Zn3BeO4 [I-42m] by HSE06+D3 -> total spin moment 0.00 μB/formula unit
BaMn2As2 [I4/mmm] by r2SCAN+rVV10 -> total spin moment 0.00 μB/formula unit
Li4SeS2 [P4mm] by DFT-r2SCAN -> total spin moment 0.00 μB/formula unit
Hf5N4 [P-3m1] by r2SCAN+D4 -> total spin moment 0.00 μB/formula unit
ScMnCu4Ga2 [P4/mmm] by DFT-r2SCAN -> total spin moment 3.88 μB/formula unit
Co4CO [Fdd2] by DFT-r2SCAN (remark: another spin order may be lower) -> total spin moment 5.99 μB/formula unit
C14 MgIr2 by r2SCAN+rVV10 -> total spin moment 0.00 μB/formula unit
half-Heusler VNiSb by DFT-r2SCAN -> total spin moment 2.00 μB/formula unit